Computed values

DFT-PBE predicts that orthorhombic MnFeNi2 (Pmmm) has a unit-cell volume (4 atoms) of 47.35 Å³ and a volume per atom of 11.84 Å³. DFT-PBEsol gives orthorhombic Pt4AgTiCu4 (Pmmm) a unit-cell volume of 137.5 Å³, a number of formula units Z of 1 and a volume per atom of 13.75 Å³. PET-MAD-S 1.6 (machine-learned potential) gives orthorhombic InAlAsN (Pmm2) (remark: doubtful: it relaxed to a cell whose proportions differ from the given one's by over 8%) a unit-cell volume (4 atoms) of 73.09 Å³. DFT-r2SCAN predicts that rhombohedral Zr5C3S2 (R-3m) has a unit-cell volume (hexagonal axes) of 451.2 Å³ and a number of formula units Z of 3. PET-OMat-S (machine-learned potential) predicts that cubic MoNbV4 (F-43m) has a unit-cell volume (24 atoms) of 356.0 Å³. optB86b-vdW predicts that marcasite-type CrSb2 has a unit-cell volume of 135.7 Å³ and a number of atoms in the cell of 6. DFT-PBE predicts that hexagonal LiPdAs (P63/mmc) has a unit-cell volume of 186.4 Å³, a number of formula units Z of 4 and a volume per atom of 15.53 Å³. DFT-r2SCAN predicts that Ti5B4C3 (P-3m1) has a unit-cell volume of 112.1 Å³ and a number of formula units Z of 1. DFT-r2SCAN predicts that Ni8Si (I4/mmm) has a unit-cell volume (Z = 2) of 188.2 Å³ and a volume per atom of 10.46 Å³. DFT (LDA) predicts that tetragonal NbRu5Ge4 (P4/mmm) has a unit-cell volume (Z = 1) of 137.2 Å³ and a volume per atom of 13.72 Å³. PET-MAD-S 1.6 (machine-learned potential) gives BaCaAg2Te2F2 (P4mm) a unit-cell volume of 184.2 Å³ and a number of atoms in the cell of 8. RPBE gives cubic Mo (Im-3m) a unit-cell volume (2 atoms) of 32.13 Å³ and a volume per atom of 16.06 Å³. r²SCAN+D4 predicts that C5H8N2Cl2 (Cmcm) has a unit-cell volume (Z = 4) of 747.3 Å³. MACE-MPA-0 (machine-learned potential) gives Bi2RuFeO6 (R3) a unit-cell volume (hexagonal axes) of 389.9 Å³ and a number of formula units Z of 3. DFT-r2SCAN gives α-quartz SiO2 (P3221) a unit-cell volume (Z = 3) of 113.8 Å³ and a volume per atom of 12.64 Å³. PET-MAD-S 1.6+D3(BJ) (machine-learned potential) gives Fr3HI2 (P-3m1) a unit-cell volume of 293.8 Å³ and a number of atoms in the cell of 6. GFN1-xTB (tight binding) predicts that wurtzite CuI has a unit-cell volume of 118.9 Å³, a number of formula units Z of 2 and a volume per atom of 29.72 Å³. SevenNet-l3i5 (machine-learned potential) gives HfZrGe2O8 (P-1) a unit-cell volume of 135.6 Å³ and a number of formula units Z of 1. HSE06+D3(BJ) predicts that monoclinic C8H10P2 (P21/c) has a unit-cell volume of 436.5 Å³, a number of formula units Z of 2 and a volume per atom of 10.91 Å³. r²SCAN+D3(BJ) gives rhombohedral GaS (R-3m) a unit-cell volume (hexagonal axes) of 258.0 Å³ and a number of formula units Z of 6. r²SCAN+SOC predicts that tetragonal CaMgPd2Zn (I-4m2) has a unit-cell volume (Z = 2) of 194.8 Å³. DFT-r2SCAN gives rutile SnO2 (P42/mnm) a unit-cell volume of 72.54 Å³ and a number of atoms in the cell of 6. MACE-MPA-0 (machine-learned potential) predicts that hexagonal Sn2InN (P63/mmc) has a unit-cell volume of 174.2 Å³ and a number of atoms in the cell of 8. DFT-PBEsol gives orthorhombic Ta3NbMo3Pt (Pmmm) a unit-cell volume of 130.6 Å³ and a number of atoms in the cell of 8. DFT-r2SCAN predicts that hexagonal Ta2Zn4N (P-6) has a unit-cell volume of 866.2 Å³ and a number of formula units Z of 9. PBE+U predicts that monoclinic AgMnBO3 (C2/c) has a unit-cell volume of 585.1 Å³ and a number of formula units Z of 8. SevenNet-0 (machine-learned potential) gives rhombohedral Zn2GaAl3O8 (R-3m) a unit-cell volume (hexagonal axes) of 420.7 Å³ and a number of atoms in the cell of 42. DFT-r2SCAN gives monoclinic La8ReZn7C8 (Cm) a unit-cell volume (Z = 2) of 964.3 Å³. DFT-r2SCAN gives triclinic Sc4Ti3O12 (P-1) a unit-cell volume (Z = 2) of 407.7 Å³. DFT-r2SCAN predicts that monoclinic YZrNi2 (P21/m) has a unit-cell volume (8 atoms) of 145.6 Å³. DFT-HSE06 predicts that Cu2ZnGeSe4 (I-4) has a unit-cell volume of 353.7 Å³ and a number of formula units Z of 2. PBE+U predicts that trigonal Rb2V4O7 (P-31m) has a unit-cell volume of 179.0 Å³ and a number of atoms in the cell of 13.